Simulation summary

| compound | space group | method | remark | result |
|---|---|---|---|---|
| Sc₄SeS₃ | P6₃/mmc | r2SCAN | metallic, and in good metals electrons carry most of the heat | electronic heat conductivity λ_e at 300 K by the Wiedemann–Franz–Lorenz law 13 W m-1 K-1; bulk-to-shear modulus ratio 1.71; speed of longitudinal sound waves 6.71 km/s; transverse wave speed c_T 3.85 km/s; Debye velocity 4.28 km/s; θ_Debye 483 K; glass limit of κ_lat 1.2 W m-1 K-1 |
| MoSi2-type Hf2Cu | I4/mmm | r2SCAN | metallic, and in good metals electrons carry most of the heat | electronic heat conductivity λ_e at 300 K by the Wiedemann–Franz–Lorenz law 24 W m-1 K-1; bulk-to-shear modulus ratio 2.09; speed of longitudinal sound waves 4.06 km/s; transverse wave speed c_T 2.19 km/s; Debye velocity 2.45 km/s; θ_Debye 276 K; glass limit of κ_lat 0.67 W m-1 K-1 |
| NiAu₂Zn₃ | P4/mmm | r2SCAN | metallic, and in good metals electrons carry most of the heat | electronic heat conductivity λ_e at 300 K by the Wiedemann–Franz–Lorenz law 81 W m-1 K-1; bulk-to-shear modulus ratio 5.12; speed of longitudinal sound waves 3.81 km/s; transverse wave speed c_T 1.50 km/s; Debye velocity 1.70 km/s; θ_Debye 209 K; glass limit of κ_lat 0.64 W m-1 K-1 |
| YCu3Zn2 | Cmmm | r2SCAN | metallic, and in good metals electrons carry most of the heat | electronic heat conductivity λ_e at 300 K by the Wiedemann–Franz–Lorenz law 51 W m-1 K-1; bulk-to-shear modulus ratio 2.29; speed of longitudinal sound waves 4.85 km/s; transverse wave speed c_T 2.55 km/s; Debye velocity 2.85 km/s; θ_Debye 342 K; glass limit of κ_lat 0.90 W m-1 K-1 |
| Sc₃Ir₂Sn₃ | P6̄2m | r2SCAN | metallic, and in good metals electrons carry most of the heat | electronic contribution to the thermal conductivity (WF law, PBEsol, 300 K) 36 W m-1 K-1; bulk-to-shear modulus ratio 1.86; speed of longitudinal sound waves 4.58 km/s; transverse wave speed c_T 2.56 km/s; Debye velocity 2.85 km/s; θ_Debye 314 K; glass limit of κ_lat 0.74 W m-1 K-1 |
| ZrV2Ga4 | I4/mmm | r2SCAN | metallic, and in good metals electrons carry most of the heat | electronic heat conductivity λ_e at 300 K by the Wiedemann–Franz–Lorenz law 19 W m-1 K-1; bulk-to-shear modulus ratio 1.32; speed of longitudinal sound waves 5.91 km/s; transverse wave speed c_T 3.63 km/s; Debye velocity 4.00 km/s; θ_Debye 478 K; glass limit of κ_lat 1.2 W m-1 K-1 |